DFT results

Cu₃TeS₃F (R3m, rhombohedral) | r²SCAN | ε(0) 14.4